{"compound": "Pt2MoS6", "space_group": "C2/m", "method": "hybrid DFT (HSE06)", "remark": "another spin order may be lower", "total magnetic moment [μB/formula unit]": 2.00}
{"compound": "Sr2PrInSe5", "space_group": "Cmc21", "method": "r2SCAN+rVV10", "remark": "4f moments left out", "total magnetic moment [μB/formula unit]": 0.00}
{"compound": "GeV₂Se₅", "space_group": "#166", "method": "r2SCAN+rVV10", "remark": "the magnetic order is undecided", "total magnetic moment [μB/formula unit]": 3.96}
{"compound": "NpSi", "space_group": "#11", "method": "PBEsol+SOC", "total magnetic moment [μB/formula unit]": 0.00}